First-principles data

Q: What does MS0 give for Cd₂Mg₄S₅Se (space group #156) (under +3% shear between [112̄0] and [0001])?
A: The electron effective mass m* is 0.29 m₀.

Task: estimate the r²SCAN result for a neutral vacant Fe site (Va_Fe) in MoFe₄Al₃ (space group #123) (at the Fe-rich extreme).
Answer: formation energy without structural relaxation 1.15 eV and ΔM_net 3.5 Bohr magnetons